DFT results

With r2SCAN, we obtain for Zn(NH2)F (space group Pmm2) a K0 of 41 GPa.

With PBEsol, we obtain for KRhS2 (space group P-3m1) an elastic tensor component C13 of 39.87 GPa, an elastic tensor component C33 of 111.7 GPa, an elastic tensor component C44 of 31.88 GPa, a Poisson's ratio (Hill) of 0.278, an isotropic aggregate VP of 5.324 km s⁻¹ and a transverse sound velocity vt of the polycrystalline aggregate of 2.951 km s⁻¹.

With r2SCAN, we obtain for the (011) surface of Ce3CI5 (space group P-1) (ending in I over I, I, Ce, Ce and CeI) a specific surface energy of 0.09 J/m2.

Calculations on Mg2ZrIr (space group F-43m) with r2SCAN yield a cohesive energy with SOC of 4.27 eV per atom.

Calculations on Sc3Ru2Zn4 (space group C2/m) with PBEsol yield a θD^el of 288.1 K.

With r2SCAN, we obtain for La2Rh4Ga3 (space group Cmce) a lanthanum 5d density of states at the Fermi energy per eV per lanthanum atom of 0.37, a lanthanum 4f density of states at the Fermi energy per eV per lanthanum atom of 0.054, a rhodium 4d density of states at the Fermi energy per eV per rhodium atom of 0.32, a gallium 4s density of states at the Fermi energy per eV per gallium atom of 0.056 and a gallium 4p density of states at the Fermi energy per eV per gallium atom of 0.32.

With r²SCAN+rVV10, we obtain for PdPtBi4 (space group P4/mmm) a Vzz(Bi) of 5.16 ×10²¹ V/m² and an EFG asymmetry (Bi) of 0.85.

With r2SCAN, we obtain for CdAl2Se4 (space group Fd-3m) an ion-clamped dielectric constant (r²SCAN) of 6.96.

With r2SCAN, we obtain for the (11-1) surface of YCu2O4 (space group C2/c) (ending in O over YO and, on the other side, ending in O over O and 3 Cu) a γ_avg of 1.57 J/m2 and an average isotropic surface stress (positive = tensile) of 0.9 N/m.

With r²SCAN+D3(BJ), we obtain for AlZn3 (space group R-3m) a volume per atom of 14.5 Å3/atom.

Calculations on SbBr11 (space group P-1) with r²SCAN+rVV10 yield a ΔHf of -0.21 eV per atom.

Calculations on PdF2-type CoF2 (temp. 300 K) with r²SCAN+U yield a lattice thermal conductivity of 5.7 W m⁻¹ K⁻¹, a lattice thermal conductivity κl in the absence of isotopic disorder of 5.7 W m⁻¹ K⁻¹, a phonon thermal conductivity for a grain size of 100 nm of 4.5 W m⁻¹ K⁻¹, a lattice contribution to the thermal diffusivity of 1.7 mm²/s, a volumetric heat capacity at constant volume of 3.30 MJ/(m³ K) and a mode-heat-capacity-weighted average anharmonic linewidth as a percentage of frequency of 3.0.

Calculations on Sr4In2Ga (space group R-3m) with r2SCAN yield a bulk resistivity times mean free path along the axis where the product is largest of 59.4 ×10⁻¹⁶ Ω m² and a charge-current spin polarization Pj of -96 %.

With r2SCAN, we obtain for Tb5Au2Bi (space group I4/mcm) a CIE L* of 73, an a* value of 2, a CIELAB b* of 9 and a CIELAB chroma of 9.

With r²SCAN+rVV10, we obtain for TiO(IO3)2 (space group Cmc21) an electron effective mass of 1.40 mₑ.

Calculations on CuPd(110) deposited on TaN(10−11) (ε-TaN structure) with r²SCAN+rVV10 yield a W_sep of 3.31 J/m2, a work of adhesion (limited to the metal's work of cohesion) of 3.31 J/m2, a Young–Dupré contact angle of 46 ° and an interfacial separation of 1.69 Å.

With rev-vdW-DF2, we obtain for TaVW2 (space group Imm2) (same cell size and shape as TaNbW2) an average DOS within approximately ±0.2 eV of the Fermi level of 0.873 states/eV per atom and an average electron speed at the Fermi level of 4.409 10⁵ m/s.

Calculations on Y2Ti2O7 (space group Cmc21) with r2SCAN (remark: signs depend on the cell's orientation) yield a purely electronic Pockels coefficient r33 of -1.27 pm/V, a purely electronic Pockels coefficient r51 of -1.24 pm/V, a purely electronic Pockels coefficient r13 of -1.19 pm/V, a purely electronic Pockels coefficient r42 of 0.30 pm/V and a purely electronic Pockels coefficient r23 of 0.30 pm/V.

Calculations on RhOSe (space group Iba2) with r²SCAN+rVV10 yield a volume per atom of 14.4 Å3/atom.

With r²SCAN+rVV10 shifted to the HSE06 gap, we obtain for Te2Se (space group P63mc) a theoretical blueshift of the absorption onset from the bandgap of 0.07 eV, a direct absorption edge (α = 10 μm⁻¹) of 1.20 eV, a direct absorption coefficient at 589 nm of 67 per μm and an ideal solar cell efficiency η (thickness L = 0.5 μm, direct absorption) of 24.7 %.

With r²SCAN+rVV10, we obtain for a MgAl2O4(100) (Fd-3m)/Pt(100) (Fm-3m) stack (remark: an idealized interface; this method failed its lab check) an inverse interface capacitance (electronic response only) of 1.5 m²/F and an excess equivalent oxide thickness Δteq at fixed ionic positions of 0.5 Å.

With r²SCAN+rVV10, we obtain for La6BiAs2P3 (space group C2/m) a N(EF) with SOC of 0.08 per eV per atom.

With r²SCAN+rVV10, we obtain for BaSrMnSe3 (space group Pnma) a ΔHf of -1.91 eV per atom.

With r2SCAN, we obtain for La3Al5O12 (space group Ia-3d) a one-dimensional rms displacement of La atoms at 0 K of 0.031 Å, a one-dimensional rms displacement of Al atoms at 0 K of 0.043 Å and a one-dimensional rms displacement of O atoms at 0 K of 0.052 Å.